Calculated properties

formula, space group, system, functional, result
LaRh3B, Pm-3m, -, r²SCAN, isochoric heat capacity (50 K) 39.0 J/(mol K); isochoric heat capacity (100 K) 76.5 J/(mol K); isochoric heat capacity (200 K) 101.5 J/(mol K); isochoric heat capacity (298 K) 111.5 J/(mol K); isochoric heat capacity (600 K) 121.0 J/(mol K); isochoric heat capacity (1000 K) 123.5 J/(mol K)
Dy1 Mo6 Se8, R-3, -, r²SCAN, energy above hull 14 meV/atom; states at Fermi level 0.51 per eV per atom; unenhanced Sommerfeld coefficient 17.8 mJ/(mol K²); density 7.38 g/cm³
Ni4 Pt3, Imm2, -, PBEsol+DMFT, electronic heat capacity coefficient γ 61.530 mJ/(mol K²)
Au1 Mg4 Pt1 Rh2, R-3m, -1% (0001) biaxial strain, PBEsol+DMFT, electronic heat capacity coefficient γ 2.864 mJ/(mol K²)
In3 Pd2 Sc3, P-62m, -, r²SCAN, energy above hull 1 meV/atom; cohesive energy 4.20 eV/atom; states at Fermi level 0.56 per eV per atom; unenhanced Sommerfeld coefficient 10.56 mJ/(mol K²); density 7.08 g/cm³
Co1 Ge1, P-62m, -, "a learned potential, harmonic, on a structure that the potential relaxed and DFT didn't", ratio of the lowest phonon gap's upper edge to its lower (1 if there is no gap) by a learned potential 1; zero-point energy by a learned potential 37.8 meV per atom; vibrational entropy at 298 K by a learned potential 57.4 J/(mol K)
Au1 C1 Hf1 Ti2, P4/mmm, -, r²SCAN, energy above hull 33 meV/atom; cohesive energy 6.06 eV/atom; states at Fermi level 0.37 per eV per atom; unenhanced Sommerfeld coefficient 4.30 mJ/(mol K²); density 10.36 g/cm³; formation energy with spin-orbit coupling -0.726 eV/atom
C1 Gd1 Rh3, Pm-3m, -, PBEsol+DMFT, electronic heat capacity coefficient γ 1.505 mJ/(mol K²)
Sc4Sn2C, I4/mmm, -, r²SCAN, energy above hull 0.0 meV/atom; cohesive energy 5.18 eV/atom; states at Fermi level 0.07 per eV per atom; unenhanced Sommerfeld coefficient 1.12 mJ/(mol K²); density 4.81 g/cm³; formation energy with spin-orbit coupling -0.856 eV/atom
Mg1 Sb6 Sc5, C2/m, -, r2SCAN+rVV10, energy above hull 48 meV/atom; cohesive energy 4.27 eV/atom; states at Fermi level 0.21 per eV per atom; unenhanced Sommerfeld coefficient 5.9 mJ/(mol K²); density 5.34 g/cm³; formation energy with spin-orbit coupling -0.966 eV/atom
Ga1 Ti2 V1, P4/mmm, -, r²SCAN, energy above hull 25 meV/atom; cohesive energy 4.54 eV/atom; states at Fermi level 1.08 per eV per atom; unenhanced Sommerfeld coefficient 10.12 mJ/(mol K²); density 5.75 g/cm³
In5 P3 Te3, Pmm2, -, "r2SCAN, harmonic", ratio of the lowest phonon gap's upper edge to its lower (1 if there is no gap) by r2SCAN 1.49; zero-point energy by r2SCAN 29.1 meV per atom; vibrational entropy at 298 K by r2SCAN 428 J/(mol K)
Al1 Cu1 Te4 Zn2, I-42m, -, r2SCAN+rVV10, isochoric heat capacity (50 K) 78.4 J/(mol K); isochoric heat capacity (100 K) 139.2 J/(mol K); isochoric heat capacity (200 K) 179.2 J/(mol K); isochoric heat capacity (298 K) 189.6 J/(mol K); isochoric heat capacity (600 K) 196.8 J/(mol K); isochoric heat capacity (1000 K) 198.4 J/(mol K)
Nb2 Pd1 Si2, C2/m, -, r²SCAN, energy above hull 38 meV/atom; cohesive energy 5.92 eV/atom; states at Fermi level 0.20 per eV per atom; unenhanced Sommerfeld coefficient 2.40 mJ/(mol K²); density 7.53 g/cm³
Ba1 Pd2 Sb1 Sn1(010) surface, P21/m, 7.0 Å thick film, PBEsol+DMFT, electronic heat capacity coefficient γ 7.770 mJ/(mol K²)
pseudocubic CdIn2Se4, -, -, r2SCAN+rVV10, isochoric heat capacity (50 K) 73.5 J/(mol K); isochoric heat capacity (100 K) 126.7 J/(mol K); isochoric heat capacity (200 K) 159.6 J/(mol K); isochoric heat capacity (298 K) 167.3 J/(mol K); isochoric heat capacity (600 K) 172.9 J/(mol K); isochoric heat capacity (1000 K) 173.6 J/(mol K)